{"formula": "rhombohedral BTeF", "sg": "R3m", "xc": "rev-vdW-DF2", "volume of the unit cell (hexagonal axes) [Å³]": 180.6, "number of formula units Z": 3}
{"formula": "monoclinic Sr6TeS4Se", "sg": "C2/m", "xc": "DFT-PBEsol", "volume of the unit cell [Å³]": 689.5, "number of atoms in the cell": 24}
{"formula": "Ti2AlSb3", "sg": "P-4m2", "xc": "DFT-r2SCAN", "volume of the unit cell [Å³]": 122.1, "number of formula units Z": 1}
{"formula": "tetragonal InNiCu2Sn8", "sg": "I4/mmm", "xc": "r2SCAN+rVV10", "volume of the unit cell [Å³]": 559.1, "number of formula units Z": 2}